Calculated properties

Formula, Symmetry, Case, Method, Result
TiFeO3, Amm2, -, CHGNet 0.3.0 (machine-learned potential), softest optical mode frequency at q = 0 (negative if unstable) -63.89 cm⁻¹
P63mc ZnO(11-20) on R-3c NaNO3(10-11), -, -, r2SCAN+rVV10 with HSE06 band edges, valence band lineup (film measured from the substrate) 1.95 eV; conduction band lineup (film measured from the substrate) -0.657 eV
Ni8Cd2Zn5Al2, I4/mmm, -, r2SCAN, shear modulus G 40 GPa; Young's modulus 110 GPa
GaAl3BP5, R3m, +0.5% biaxial strain in the (10-10) plane, r2SCAN, cell volume per atom 18.9 Å³ per atom
HfZrTiSe6, P312, -, rVV10, bulk modulus B0 36 GPa
Ca3Pt8As, R3m, -, r2SCAN, first-neighbor distance r(Pt–As) 2.45 Å; Pt–Pt nearest-neighbor distance 2.63 Å; first-neighbor distance r(Ca–Pt) 2.99 Å
YFe2I8, C2/m, -, r2SCAN+U+rVV10, ΔEf -0.68 eV per atom
CaFe4As3, Pnma, -, r2SCAN, magnetic moment 0.00 μB per atom